Crystal	Space group	Functional	Remark	Isotropically averaged Drude plasma energy [eV]
ordered Nb0.5Ta1.5Si	Fmm2	DFT (PBEsol)	doubtful	3.256